Computed values

With AM05, we obtain for LaYPtPd (space group Amm2, No. 38) a unit cell volume (8 atoms) of 183.8 Å³. With r2SCAN+rVV10, we obtain for AuAlTe2 (space group I-42d) a unit cell volume (16 atoms) of 473.3 Å³. Calculations on AgZnGaTe3 (space group Cm) with MACE-MPA-0+D3(BJ) (machine-learned potential) yield a unit cell volume of 356.4 Å³ and a number of formula units Z of 2. Calculations on TiFeNiAl (space group F-43m, No. 216) with PET-OMat-S (machine-learned potential) yield a unit cell volume of 200.3 Å³, a number of atoms in the cell of 16 and a volume per atom of 12.52 Å³. With PET-OMat-S (machine-learned potential), we obtain for V7Ru (space group I4/mmm, No. 139) a unit cell volume of 214.2 Å³ and a number of atoms in the cell of 16. Calculations on La2Pt6Ga (space group C2/m) with r²SCAN yield a unit cell volume (Z = 2) of 344.7 Å³ and a volume per atom of 19.15 Å³. With PBEsol, we obtain for Sr3In4O9 (space group R32, No. 155) a unit cell volume (hexagonal axes) of 702.8 Å³ and a number of formula units Z of 3. Calculations on TiNb2Sn (space group P42/mmc) with r²SCAN yield a unit cell volume of 147.3 Å³, a number of atoms in the cell of 8 and a volume per atom of 18.42 Å³. With r²SCAN, we obtain for Hf4InAlC2 (space group P-3m1, No. 164) a unit cell volume of 273.1 Å³ and a number of atoms in the cell of 16. With HSE06, we obtain for BaSbO3 (space group P-1, No. 2) a unit cell volume (Z = 2) of 151.7 Å³. Calculations on Pb3SiO (space group Pm-3m) with r²SCAN yield a unit cell volume (5 atoms) of 122.3 Å³. With PBE, we obtain for RuAl2 (space group I4/mmm, No. 139) a unit cell volume (Z = 2) of 84.33 Å³. With HSE06+D3, we obtain for NbOBr3 (space group Aem2, No. 39) a unit cell volume of 712.7 Å³ and a number of atoms in the cell of 20. Calculations on In3Al2Sb3As2 (space group Cm) with HSE06 yield a unit cell volume of 594.5 Å³ and a number of formula units Z of 2. With r2SCAN+rVV10, we obtain for Zr5Sb4 (space group P63/mcm) a unit cell volume of 396.4 Å³ and a number of atoms in the cell of 18. Calculations on Ni5SiAs (space group P4/mmm) with PBEsol yield a unit cell volume of 80.35 Å³ and a number of formula units Z of 1.